Calculated properties

formula & space group & theory & energy above hull [meV/atom] & cohesive energy [eV/atom] & states at Fermi level [per eV per atom] & unenhanced Sommerfeld coefficient [mJ/(mol K²)] & density [g/cm³] & formation energy with spin-orbit coupling [eV/atom] \\
\hline
RaAgAmTe3 & Cmcm & r2SCAN+rVV10 & 0.0 & 3.82 & 0.51 & 7.14 & 7.84 & -1.336 \\